Simulation summary

crystal & space group & theory & result \\
\hline
Ca$_8$PdGa$_2$ intermetallic & #12 & r2SCAN & resistivity times mean free path along worst axis 40.5 ×10⁻¹⁶ Ω m² \\
vanadium chromium iridium nitride (V$_2$CrIrN) & #123 & r2SCAN & resistivity times mean free path along worst axis 20.3 ×10⁻¹⁶ Ω m²; spin polarisation of current 5 % \\
HfCoAl$_4$ intermetallic & #51 & r2SCAN & resistivity times mean free path along worst axis 21.9 ×10⁻¹⁶ Ω m²; spin polarisation of current 9 % \\
Hf$_3$FeRu$_2$ intermetallic & #123 & r2SCAN & resistivity times mean free path along worst axis 45.7 ×10⁻¹⁶ Ω m² \\